{"compound": "monoclinic HfO2", "space_group": "P21/c", "system": "Mg on Hf's site next to Sn on Hf's site", "method": "HSE06 hybrid DFT", "metastable transition level ε(−3/−4) measured from the VBM [eV]": 4.56, "metastable transition level ε(−3/−4) measured down from the CBM [eV]": 1.13}